DFT results

Al<sub>2</sub>AsSb (Fdd2, #43) | SevenNet-0 (machine-learned potential) | unit cell volume 847.0 Å³ | number of formula units Z 8 | volume per atom 26.47 Å³
LaPd<sub>2</sub>SbP (P4/nmm, #129) | r2SCAN meta-GGA | unit cell volume 205.3 Å³ | number of formula units Z 2
Mg2MnCoNi4N2 (I4/mmm) | r2SCAN meta-GGA (remark: not the ground state) | unit cell volume 223.4 Å³ | number of atoms in the cell 20
YCu<sub>5</sub>O<sub>4</sub> (P2/c, #13) | r²SCAN+rVV10 | unit cell volume 274.6 Å³ | number of formula units Z 2 | volume per atom 13.73 Å³
Th<sub>3</sub>Ge<sub>2</sub> (P4/mbm, #127) | r2SCAN meta-GGA | unit cell volume 266.2 Å³ | number of formula units Z 2 | volume per atom 26.62 Å³
MnO (Pa-3) | r2SCAN meta-GGA | unit cell volume 185.6 Å³ | number of formula units Z 8
Co<sub>3</sub>Cu<sub>4</sub> (Imm2, #44) | DFT (PBEsol) | unit cell volume (Z = 2) 152.9 Å³ | volume per atom 10.92 Å³
ZrWO<sub>4</sub> (C2/m, #12) | r²SCAN+U | unit cell volume (12 atoms) 147.8 Å³
GeSb<sub>2</sub>Te<sub>4</sub> (R-3m, #166) | PET-OMat-S (machine-learned potential) | unit cell volume (hexagonal axes, Z = 3) 629.9 Å³
AuITe₂ (Pmma) | DFT (PBEsol) | unit cell volume (Z = 2) 239.0 Å³ | volume per atom 29.87 Å³
RbBe(BF<sub>4</sub>)F<sub>2</sub> (Pm, #6) | r2SCAN meta-GGA | unit cell volume 151.7 Å³ | number of atoms in the cell 9
Mo₃RbTe₃ (P6₃/m) | PET-OMAD-S (machine-learned potential) | unit cell volume 381.7 Å³ | number of formula units Z 2
IrSb (P6<sub>3</sub>mc, #186) | DFT-LDA | unit cell volume (4 atoms) 94.46 Å³
CaFeSb2 (P4/nmm) | PET-OMat-S (machine-learned potential) | unit cell volume (8 atoms) 189.4 Å³
CrTiBr<sub>6</sub> (P-31c, #163) | r²SCAN+rVV10 | unit cell volume 440.8 Å³ | number of formula units Z 2 | volume per atom 27.55 Å³
ZnSnO<sub>3</sub> (C2/m, #12) | DFT (PBE) | unit cell volume 255.8 Å³ | number of atoms in the cell 20
Mn (Im-3m, #229) | r2SCAN meta-GGA | unit cell volume (2 atoms) 29.86 Å³ | volume per atom 14.93 Å³
YAu<sub>2</sub>Tl (Fm-3m, #225) | PET-OMat-S (machine-learned potential) | unit cell volume (Z = 4) 358.3 Å³
In<sub>2</sub>PAs (R3m, #160) | DFT (PBEsol) | unit cell volume (hexagonal axes) 643.1 Å³ | number of formula units Z 6
LaNi2P2 (I4/mmm) | MS0 | unit cell volume 151.7 Å³ | number of atoms in the cell 10
NaLa2TaS4O2 (P1) | vdW-DF2 | unit cell volume 227.6 Å³ | number of formula units Z 1
Cs<sub>2</sub>NaLuCl<sub>6</sub> double perovskite (Fm-3m, #225) | DFT (PBE) | unit cell volume 1269 Å³ | number of formula units Z 4
Pd7Cd (Fm-3m) | r2SCAN meta-GGA | unit cell volume 491.3 Å³ | number of atoms in the cell 32
SnGeSi2O8 (Imm2) | SevenNet-l3i5 (machine-learned potential) | unit cell volume 229.0 Å³ | number of atoms in the cell 24 | volume per atom 9.544 Å³
NbMn<sub>4</sub>Rh<sub>3</sub> (P-6m2, #187) | r2SCAN meta-GGA | unit cell volume (Z = 1) 115.8 Å³
Ba<sub>2</sub>SiS<sub>4</sub> (Ama2, #40) | r2SCAN meta-GGA | unit cell volume (Z = 4) 801.5 Å³ | volume per atom 28.63 Å³
TiAuInGa (Pmmm) | SOGGA11 | unit cell volume 73.39 Å³ | number of formula units Z 1
Pb<sub>2</sub>SnSSe<sub>2</sub> (Imm2, #44) | HSE06 hybrid DFT | unit cell volume 334.9 Å³ | number of atoms in the cell 12 | volume per atom 27.91 Å³
CsRbH<sub>4</sub>As<sub>2</sub> (Pm, #6) | DFT (PBEsol) | unit cell volume (8 atoms) 202.2 Å³ | volume per atom 25.28 Å³
D03 Ta3W (Fm-3m) | DFT (PBEsol) | unit cell volume 273.1 Å³ | number of atoms in the cell 16
AgCd<sub>2</sub>GaO<sub>4</sub> (I-42m, #121) | SevenNet-l3i5 (machine-learned potential) | unit cell volume 249.0 Å³ | number of atoms in the cell 16 | volume per atom 15.56 Å³
MgZn2SeTe2 (Imm2) | PET-OMat-S+D3(BJ) (machine-learned potential) | unit cell volume (Z = 2) 331.2 Å³ | volume per atom 27.60 Å³